Calculated properties

compound; space group; system; functional; remark; result
BaCo2RuO5; No. 1; -; r2SCAN+U; -; "volume magnetization μ0M 0.00 T; min(E_non-FM) − EFM -75 meV per magnetic atom"
Na3YbTa4O12; Pm; -; DFT (r2SCAN); -; N(EF) 0.20 per eV per atom
Na2Mg2RuH8; No. 55; -; DFT (r2SCAN); without LO-TO splitting; maximum zone-center phonon frequency (no LO-TO splitting) 1929 cm-1
NaF2; No. 12; -; DFT (r2SCAN); -; "lowest q = 0 optical phonon frequency ν_opt (minus sign if imaginary) 119.2 cm-1; orientationally averaged electronic relative permittivity εr,∞ 3.697; orientationally averaged refractive index in the long-wavelength limit 1.923"
SrPtN; No. 131; -; DFT (r2SCAN); -; N(EF) 0.29 per eV per atom
Ir6Zn3ZrAl2; No. 71; +1.5% equibiaxial strain in (100); optB88-vdW; -; average DOS within approximately ±0.4 eV of the Fermi level 0.248 states/eV per atom
monoclinic hafnium oxide; -; (Lu_Hf + Mg_Hf) complex; DFT (r2SCAN); the host may rearrange around Lu_Hf–Mg_Hf(-1); binding energy Eb (isolated defects minus complex) for Lu_Hf¹⁻ + Mg_Hf⁰ ⇌ (Lu_Hf-Mg_Hf)¹⁻ 0.32 eV
MgBeSe2; I-42d; -; DFT (r2SCAN); -; "conduction-band Fröhlich electron–phonon coupling constant 0.725; stabilisation energy of the electron polaron 38 meV; electron-polaron mass m_pol 0.44 m_0; hole Fröhlich coupling constant 1.12; hole polaron binding energy 58 meV; average LO phonon energy 51 meV"